DFT results

Task: estimate the r2SCAN+rVV10 result for Na₂LiInI₄ in Cmcm.
Answer: mean Bader atomic volume of sodium 10.2 Å³, mean Bader atomic volume of lithium 3.9 Å³, mean Bader atomic volume of indium 32.8 Å³ and mean Bader atomic volume of iodine 54.1 Å³

Q: What does GGA-PBEsol give for Sr₃Cd₂SnGe in C2/m (remark: doubtful: it relaxed to a cell whose proportions differ from the given one's by over 8%)?
A: The DOS within ~0.4 eV of EF is 0.575 states/eV per atom and the relative energy vs. Imm2 ordering is -2.379 meV/atom.

Task: estimate the r2SCAN meta-GGA result for Ba₂Ca₂Mg₁₅ in R3̄m (remark: metallic, and in good metals electrons carry most of the heat).
Answer: Pugh ratio (K/G) 1.51, longitudinal elastic wave velocity (vl) 4.99 km/s, speed of sound (transverse waves) 2.96 km/s, average speed of sound 3.27 km/s, Debye temperature (ΘD) 319 K and lower limit of lattice thermal conductivity 0.65 W/m-K

Q: What does r2SCAN+rVV10 give for α-BiTaO₄ (010)/hexagonal AlN (112̄0)?
A: The separation work is 1.56 J/m², the shortest interfacial contact distance is 1.90 Å and the interface dipole potential is -2.24 eV.

Task: estimate the HSE06 hybrid DFT result for a Cs₂Ni(NO₃)₄(001) slab in P1̄ (CsO termination above O, from the bulk band edges).
Answer: surface EA 1.86 eV

Task: estimate the HSE06 hybrid DFT result for Li₂WO₃(TeO₃) in P2₁/c (on the r2SCAN structure).
Answer: computed band gap 4.92 eV

Q: What does GGA-PBEsol give for CdTlGaSe₂Te₂ in C2?
A: The average volume per atom is 30.7 Å3/atom.

Q: What does r2SCAN+rVV10 with HSE06 band edges give for rhombohedral Bi₂Se₃ (0001) contacted by trigonal PtSe₂ (0001) (remark: this method failed a lab check: a barrier's change between two metals on one substrate)?
A: The Schottky barrier to the valence band is 0.69 eV.

Task: estimate the GGA-PBEsol result for Mg2SnO4 in P-3m1.
Answer: min. optical phonon freq. at Γ (imag. as negative) -44.57 cm-1, ε∞ (isotropic average) 3.740, directionally averaged long-wavelength refractive index 1.934 and ne − no 0.096

Q: What does r2SCAN meta-GGA give for SrBi₂ScO₆ in R3?
A: The net magnetic moment μ is 0.10 μB/atom.

Q: What does r2SCAN meta-GGA give for V₃MoRu in C2/m?
A: The elastic stiffness C46 is -31.7 GPa.

Q: What does r2SCAN with the coupling to phonons give for Sc2Os3Al in P63/mmc?
A: The γ (r2SCAN) is 22.71 mJ/(mol K²).

Task: estimate the r2SCAN+rVV10 with HSE06 band edges result for F-43m CuI(110) on I-42d SiO2(110).
Answer: ΔEv (CuI relative to SiO₂) 4.27 eV and ΔEc (CuI relative to SiO₂) -1.00 eV

Task: estimate the DFT-LDA result for a two-dimensional structure of ordered Hf₀.₈Zr₀.₂Se₂ (+0.75% biaxial strain in its plane).
Answer: EA 5.25 eV

Q: What does r2SCAN meta-GGA give for Gd2S2Te in P-3m1 (on the lattice of Ac2S2Te)?
A: The computed band gap is 1.37 eV.

Task: estimate the r2SCAN meta-GGA result for Hf₂ZrB₄C in R3̄m.
Answer: ρ 9.77 g/cc, energy above the lowest-energy combination of other phases 26 meV/atom, atomisation energy per atom 7.39 eV atom⁻¹ and D(EF) 0.10 per eV per atom

Task: estimate the r2SCAN+rVV10 result for BaAl₂Te₄ in I422.
Answer: Vzz(Ba) 3.28 ×10²¹ V/m², ηQ(Ba) 0.00, magnitude of the Ba quadrupole coupling constant 18.7 MHz, highest zero-field quadrupole resonance frequency of the Ba nuclei 9.37 MHz, Vzz(Al) 0.35 ×10²¹ V/m² and ηQ(Al) 0.43

Task: estimate the r2SCAN meta-GGA result for NaBi₂ScO₆ in R3.
Answer: computed spin-orbit-corrected direct band-gap energy 1.08 eV

Q: What does HSE06 hybrid DFT give for a defect pair of a germanium dopant on a lanthanum site and hydrogen at an interstitial site (Ge(La)–Hᵢ) in hexagonal lanthanum oxide (remark: the host may rearrange around Ge_La–H_i(0))?
A: The pair binding energy (isolated defects minus complex) for neutral defects is 3.27 eV.

Task: estimate the a dielectric-dependent hybrid + SOC result for KTa0.5Nb0.5O3/AgNbO3 on KTa0.5Nb0.5O3(001) (remark: this method failed a lab check: barrier for electrons).
Answer: ΔEc (AgNbO₃ relative to KTa₀.₅Nb₀.₅O₃) -0.287 eV

Q: What does r2SCAN meta-GGA give for rubidium hexafluoroplumbate (Rb₂PbF₆) in P3̄m1?
A: The energy above the convex hull is 0.0 meV/atom, the atomisation energy per atom is 3.70 eV atom⁻¹, the ρ is 5.20 g/cc and the formation energy with SOC is -2.604 eV atom⁻¹.

Q: What does r2SCAN meta-GGA give for a Heusler ScPt₂Sn(331) slab?
A: The electron work function is 4.34 eV.

Q: What does HSE06 hybrid DFT give for Sc3In3TiSe8 in R-3m?
A: The computed energy gap including spin-orbit interaction is 0.00 eV.

Task: estimate the r2SCAN+U shifted to the HSE06 gap result for ZnNiCoO(PO4)2 in Pnma.
Answer: static refractive index n(0) 2.17, electronic part of the relative permittivity (εel) 4.72, refractive index n (λ = 589 nm) 2.96, optical birefringence (λ → ∞) 0.124, refractive-index anisotropy at 589 nm 0.951 and direct-transition absorption onset at α = 1 × 10⁴ cm⁻¹ 1.89 eV

Task: estimate the PET-OMat-S (machine-learned potential) result for PdPtNi6 in P-6m2 (1 + 1 superlattice).
Answer: compression modulus 198 GPa

Task: estimate the r2SCAN+rVV10 result for delafossite KErSe₂ (remark: 4f levels left out).
Answer: energy above the convex hull 0.0 meV/atom and ρ 5.43 g/cc

Q: What does the study of a defect in HSE06 (with r2SCAN's lattice and size correction) give for an oxygen monovacancy (V(O)) in yttrium zirconate pyrochlore?
A: The distance of the deepest anion-vacancy transition level from the closest band edge in HSE06 is 1.15 eV and the donor level below the CBM (HSE06) is 1.15 eV.

Task: estimate the r2SCAN meta-GGA result for ZrCoIrAl in F-43m.
Answer: avg. Bader charge (Zr) 1.65 e, avg. Bader charge (Co) -0.57 e, avg. Bader charge (Ir) -2.78 e and avg. Bader charge (Al) 1.70 e

Q: What does r2SCAN + SOC give for free holes in strontium titanate (SrTiO₃) in R3̄c?
A: The maximum S²σ/τ at room temperature is 38 ×10¹⁰ W/(m K² s), the maximum S²σ/τ at 600 K is 71 ×10¹⁰ W/(m K² s) and the maximum S²σ/τ at 900 K is 92 ×10¹⁰ W/(m K² s).

Task: estimate the r2SCAN, from the optical spectrum result for Ti7Si4N13 in R-3m.
Answer: intraband plasma frequency 3.74 eV

Task: estimate the EAM (force field) result for Zr₈Co₃Cu in C222 (+0.5% biaxial strain in the (010) plane).
Answer: average volume per atom 18.2 Å3/atom

Task: estimate the r2SCAN meta-GGA result for Y₂Ir₂Sn in Immm.
Answer: free-carrier plasma frequency 3.83 eV, vF,rms 4.74 ×10⁵ m/s, ρ0 × λ 17.1 ×10⁻¹⁶ Ω m², smallest intraband plasma frequency 3.07 eV, max. plasma freq. 4.80 eV and resistivity–mean free path product along the best axis 11.9 ×10⁻¹⁶ Ω m²